First-principles data

DFT (PBEsol) gives orthorhombic CaCuOSe (space group Pmmm) a unit cell volume of 72.60 Å³ and a number of atoms in the cell of 4. r2SCAN+rVV10 gives monoclinic CoLaN3 (space group C2/m) a volume of the conventional unit cell (Z = 4) of 309.9 Å³ and a volume per atom of 15.50 Å³. DFT (PBEsol) gives monoclinic N2OZr2 (space group C2/m) a unit-cell volume of 358.9 Å³ and a number of atoms in the cell of 30. r2SCAN meta-GGA predicts that orthorhombic LuNiSi2 (space group Immm) has a unit cell volume (Z = 8) of 493.8 Å³. r2SCAN+rVV10 gives tetragonal Br2F2HgK2 (space group I4/mmm) a cell volume of 340.5 Å³ and a number of atoms in the cell of 14. DFT (PBEsol) predicts that Pb2NbZrO6 (space group P4/mmm) has a unit-cell volume (10 atoms) of 137.0 Å³. r2SCAN+U predicts that MnNaO6Si2 pyroxene has a unit-cell volume of 425.6 Å³, a number of formula units Z of 4 and a volume per atom of 10.64 Å³. PET-OMAD-S (machine-learned potential) predicts that CaLuS2 (space group P4/mmm) has a volume of the unit cell of 81.01 Å³ and a number of atoms in the cell of 4. DFT (PBEsol) predicts that orthorhombic Hg2PdZn (space group Pmm2) has a unit cell volume (4 atoms) of 69.94 Å³. r2SCAN meta-GGA gives HoRh2P2 (space group P4/nmm) a unit cell volume (10 atoms) of 157.5 Å³. DFT (PBEsol) gives zincblende BeSe (space group F-43m) a unit cell volume (8 atoms) of 135.8 Å³. DFT (PBEsol) gives Ti (space group P6/mmm) a unit cell volume (3 atoms) of 49.41 Å³. r2SCAN+D4 predicts that LuAlH6 (space group R-3m) has a conventional cell volume (hexagonal axes) of 189.0 Å³ and a number of formula units Z of 3. r2SCAN meta-GGA gives cubic Au2Ga3In (space group Pn-3m) a volume of the unit cell (12 atoms) of 243.8 Å³. r2SCAN-L predicts that monoclinic LaNa2SbSe4 (space group P2/m) has a volume of the unit cell (Z = 1) of 215.5 Å³. DFT (PBEsol) predicts that pyrite-type GeO2 has a unit cell volume of 104.6 Å³ and a number of atoms in the cell of 12.